At the DFT-r2SCAN level, orthorhombic InIr₂Ba₂ [Immm, No. 71] shows an abs. cross section per particle volume (small sphere in water, 400–700 nm) of 15 μm²/μm³ and an abs. cross section per particle volume (small sphere in water, 700–1350 nm) of 5.4 μm²/μm³.
According to SevenNet-l3i5 (machine-learned potential), tetragonal InZnAu₄Ca [I4̄m2, No. 119] has a c44 of 7.13 GPa, a Poisson's ratio νH in the Hill approximation of 0.435, a longitudinal acoustic velocity (polycrystalline average) of 2.922 km/s, a shear sound speed (polycrystalline) of 0.991 km/s and a Debye temperature from elastic constants of 123.2 K.